When trigonal RbSbAs2O8 (space group P-3) is calculated with r2SCAN, the energy above the convex hull is 0.0 meV atom⁻¹, the cohesive energy is 4.17 eV/atom, the density is 4.18 g/cc and the formation energy with SOC is -1.522 eV/atom.

When FrAl2F7 (space group P2/m) is calculated with r2SCAN, the energy above the convex hull is 39 meV atom⁻¹, the density is 4.46 g/cc and the formation energy with SOC is -3.682 eV/atom.